When the (110) surface of ScPdAg [I4mm] (9.7 Å film) is calculated with vdW-DF-cx, the theoretical energy band gap is 0.00 eV.
When the NaBr (100)/CaAgAs (10-10) interface is calculated with r²SCAN+rVV10 with HSE06 band edges, the hole barrier from NaBr into CaAgAs is -4.58 eV.